[r2SCAN meta-GGA] Na2MnF6 in #162, spins ferromagnetic: atomic volume = 12 A^3/atom
[r2SCAN meta-GGA] K2In4O7 in #162: atomic volume = 15 A^3/atom
[DFT (PBEsol)] Pb2Te3 in #1: atomic volume = 32 A^3/atom
[r2SCAN meta-GGA] Ti3GaC in #65: atomic volume = 14 A^3/atom
[PET-OMAD-S (machine-learned potential)] TaAs in #109: atomic volume = 17 A^3/atom
[HSE06 hybrid DFT] Zn4In5RhV2O18 in C2/m: atomic volume = 12 A^3/atom
[r²SCAN+rVV10] Cu2UBr6 in #15: atomic volume = 29 A^3/atom
[r²SCAN+rVV10] CsRbAgAs in #11: atomic volume = 34 A^3/atom
[r2SCAN meta-GGA] VZnC in #156: atomic volume = 11 A^3/atom
[r²SCAN+SOC] LaZnGa in #46: atomic volume = 23 A^3/atom
[r2SCAN meta-GGA] Mg8RuPd2 in #71: atomic volume = 18 A^3/atom
[HSE06 hybrid DFT] RuNiGe2 in #123: atomic volume = 13 A^3/atom